First-principles data

Crystal	Space group	Functional	Remark	Electronic part of the thermal conductivity at 300 K derived from the electrical resistivity via the W–F law [W/m·K]	B/G ratio	Longitudinal sound velocity vL [km/s]	Transverse sound velocity [km/s]	Average elastic wave velocity vm [km/s]	Debye temperature θD [K]	Amorphous limit of the lattice thermal conductivity [W/m·K]
Y₂RhAgAl₄	#38	r2SCAN meta-GGA	metallic, and in good metals electrons carry most of the heat	21	1.76	5.50	3.13	3.47	386	0.91